DFT results

Calculations on SrMgAu2Zn [I-4m2] with r2SCAN meta-GGA yield a dip position in the reflection spectrum of 580 nm and a reflectivity at the dip of 63 %. Calculations on MgPtScZn [F-43m] with r2SCAN meta-GGA yield a dip position in the reflection spectrum of 420 nm and a reflectivity at the dip of 34 %. Calculations on SrNbP [P4/nmm] with r²SCAN+rVV10 yield a dip position in the reflection spectrum of 730 nm and a reflectivity at the dip of 35 %. With r2SCAN meta-GGA, we obtain for HfSrZn₄ [P6/mmm] a dip position in the reflection spectrum of 600 nm and a reflectivity at the dip of 50 %.